First-principles data

Q: What does r²SCAN give for In₂Mg₃S₆ [C2/m, #12]?
A: The conventional cell volume is 444.6 Å³, the number of atoms in the cell is 22 and the volume per atom is 20.21 Å³.

Q: What does GGA-PBEsol give for Pd₂PbO₃ [Cmmm, #65]?
A: The volume of the unit cell (12 atoms) is 174.7 Å³.

Task: estimate the PBE+U result for K2CaFeF7 [Imma].
Answer: cell volume 740.1 Å³ and number of formula units Z 4

Task: estimate the r²SCAN result for BaSrBiSbO6 [R3].
Answer: unit cell volume (hexagonal axes, 30 atoms) 458.7 Å³ and volume per atom 15.29 Å³